First-principles data

BaRhPO6 (P312, trigonal)
functional: DFT (r2SCAN)
ΔHf: -1.90 eV per atom

CaAu2O4 (I41/a, tetragonal), yttrium substitutional on calcium
functional: r2SCAN with HSE06 band edges
remark: further charges may be stable
no. of unpaired e⁻ (charge +1): 0.00
no. of unpaired e⁻ (charge 0): 1

ZrS2I2 (C2/m, monoclinic), freestanding sheet, 4 ML
functional: r2SCAN+D3(BJ)-ATM
surface electron affinity (EA): 4.62 eV

wurtzite-derived Mg2PN3, magnesium monovacancy, at the allowed chemical potentials that minimize its formation energy
functional: r2SCAN with HSE06 band edges
remark: further charges may be stable
defect formation energy with EF halfway between the VBM and CBM: 1.52 eV

cubic ScPdSb(110)/monoclinic Sc2Si2O7(010)
functional: r2SCAN+rVV10
interface separation energy: 1.34 J/m^2
shortest film–substrate distance: 2.07 Å
interface dipole potential: 1.64 eV

LaAu6 (C2/c), (010) surface, 7.8 Å film
functional: DFT (PBEsol)
surface energy γ: 1.07 J/m^2

Mg6Pd7Al16 (Fm-3m, cubic)
functional: DFT (r2SCAN)
remark: metallic, and in good metals electrons carry most of the heat
K/μ: 2.19
longitudinal sound velocity: 6.19 km s⁻¹
S-wave velocity VS: 3.30 km s⁻¹
Debye velocity: 3.69 km s⁻¹
θD: 432 K
theoretical minimum κL: 1.1 W m-1 K-1

Rb3PbCr2Cl9 (C2, monoclinic)
functional: r2SCAN+U+rVV10
cell volume per atom: 27.8 A^3/atom

NaSrBi (P-62m, hexagonal)
functional: r2SCAN+rVV10
me*: 0.10 m_0

Ni3AgAu2In6 (R-3)
functional: PET-OMat-S (machine-learned potential)
G_Hill: 22.24 GPa
Young's modulus (Voigt–Reuss–Hill average): 60.59 GPa
highest Γ-point phonon frequency of the simulation cell: 202.4 cm-1
ΔH_mix relative to NiAuIn2 (P-3m1) and NiAgIn2 (P-3m1): 1.894 meV atom⁻¹
νH: 0.362
polycrystalline longitudinal elastic wave velocity vl: 3.344 km s⁻¹

VO2(A) (P4/ncc, tetragonal), at 600 kelvin
functional: r2SCAN+U
frequency ω at which the normalized cumulative κL reaches 50%: 78 cm-1
frequency ω at which the normalized cumulative κL reaches 90%: 312 cm-1

AlSn4Se6 (P1)
functional: r2SCAN+rVV10
average Bader volume of Al: 6.0 Å^3
average Bader volume of Sn: 27.9 Å^3
average Bader volume of Se: 36.2 Å^3

trigonal Sc2C(01-11)/monoclinic NdNbO4(110)
functional: r2SCAN+rVV10
remark: this method failed a lab check: work of separation
interface separation energy: 1.49 J/m^2

K2Te2O5 (P21/c, monoclinic)
functional: DFT (r2SCAN)
stiffness matrix element C46: -0.5 GPa

Au4Be3 (R-3m, rhombohedral)
functional: DFT (r2SCAN)
magnetization M: 0.00 μB/atom

Cr2Ni5Ir (Pbam, orthorhombic)
functional: DFT (r2SCAN)
calculated SOC-corrected band gap: 0.00 eV

Ag7Au3In2 (Cmmm, orthorhombic)
functional: DFT (r2SCAN)
bare conduction-electron plasma energy Ep: 6.85 eV
unscreened plasma energy (minimum over polarisation directions): 6.78 eV
quasi-static Q_LSPR (−ε1/ε2) at 633 nm: 2.5
solar-weighted absorptance of an optically thick sample: 15 %
luminous transmittance T_lum for a 10 nm thin film: 39 %
width of the energy range where the principal components of Re ε differ in sign: 0.00 eV

Ni2TaIn (P4/mmm, tetragonal)
functional: DFT (r2SCAN)
mean Bader effective charge QB of Ni: -0.71 e
mean Bader effective charge QB of Ta: 1.24 e
mean Bader effective charge QB of In: 0.19 e

PdTeSe (P21/c), -0.8% uniaxial strain along [010]
functional: r2SCAN+rVV10
near-Fermi-level density of states (DOS, window half-width ≈ 0.4 eV): 0.480 states/eV per atom
strain-induced change in total energy: 0.221 meV atom⁻¹
axial stress under uniaxial loading (tensile positive): -0.313 GPa

K2YPaS4 (P2/m, monoclinic)
functional: r2SCAN+rVV10
cell volume per atom: 25.7 A^3/atom

Ra2Am(BO3)2 (C2/m, monoclinic)
functional: DFT (r2SCAN)
number of 2p electrons per oxygen atom in filled states: 4.9
occupied O 2p band centre relative to EF: -6.15 eV

ordered Hf0.25Ti0.75Pd3 (P4/mmm, tetragonal)
functional: DFT (r2SCAN)
electronic density of states at the Fermi level N(EF): 0.30 per eV per atom

wurtz-kesterite Cu2ZnSiS4, magnesium substitutional on copper, 2a site at (0, 0.15, 0)
functional: r2SCAN with HSE06 band edges
remark: further charges may be stable
(1+/1−) defect level above the top of the valence band: 2.59 eV
(1+/1−) defect level below the bottom of the conduction band: 0.46 eV

Mn2FeNi6Ir3 (P-3m1, trigonal)
functional: DFT (r2SCAN)
compression modulus: 227 GPa